Crystal, Symmetry, Functional, Percent change of axes for 1 percent of volume (a), Percent change of axes for 1 percent of volume (b), Percent change of axes for 1 percent of volume (c)
MgBa₂AsP, Cmc2₁, r²SCAN+rVV10, 0.28, 0.39, 0.33